DFT results

Q: What does r2SCAN+U give for Sr₂Mn₂O₅ (space group Pbam)?
A: The elastic tensor component C11 is 194 GPa, the elastic tensor component C12 is 68.2 GPa, the elastic tensor component C13 is 72.2 GPa, the elastic tensor component C22 is 190 GPa, the elastic tensor component C23 is 83.4 GPa and the elastic tensor component C33 is 281 GPa.

Task: estimate the r2SCAN+rVV10 and r2SCAN result for Ba₂MgHfS₅ (space group Cmc2₁).
Answer: elastic tensor component C44 27.8 GPa, elastic tensor component C55 31.1 GPa and elastic tensor component C66 32.7 GPa

Q: What does r²SCAN give for Sc6C2ON2 (space group C2/m)?
A: The elastic tensor component C46 is -11.4 GPa.

Q: What does r2SCAN+rVV10 give for C₁₀H₁₄N₃NaO₅S (space group P1̄)?
A: The elastic tensor component C44 is 13.2 GPa, the elastic tensor component C55 is 20.8 GPa, the elastic tensor component C66 is 11.6 GPa, the elastic tensor component C14 is -5.0 GPa, the elastic tensor component C15 is -8.5 GPa and the elastic tensor component C16 is -4.6 GPa.

Q: What does r²SCAN give for Ca4Au5Ga3 (space group Cm)?
A: The elastic tensor component C11 is 100 GPa, the elastic tensor component C12 is 58.2 GPa, the elastic tensor component C13 is 49.7 GPa, the elastic tensor component C22 is 126 GPa, the elastic tensor component C23 is 55.0 GPa and the elastic tensor component C33 is 98.5 GPa.

Q: What does r²SCAN give for alpha-CsHF2 (space group I4/mcm)?
A: The elastic tensor component C11 is 29.9 GPa, the elastic tensor component C12 is 20.9 GPa, the elastic tensor component C13 is 15.8 GPa, the elastic tensor component C33 is 43.3 GPa, the elastic tensor component C44 is 6.0 GPa and the elastic tensor component C66 is 12.1 GPa.

Q: What does r²SCAN give for MgZnSeS (space group P3m1)?
A: The elastic tensor component C11 is 97.4 GPa, the elastic tensor component C12 is 49.1 GPa, the elastic tensor component C13 is 39.7 GPa, the elastic tensor component C33 is 105 GPa, the elastic tensor component C44 is 19.2 GPa and the elastic tensor component C14 is -1.3 GPa.

Q: What does r²SCAN give for FeGeAsO (space group Pmc2₁) (remark: elastically unstable)?
A: The elastic tensor component C44 is 5.0 GPa, the elastic tensor component C55 is -1.0 GPa and the elastic tensor component C66 is 35.1 GPa.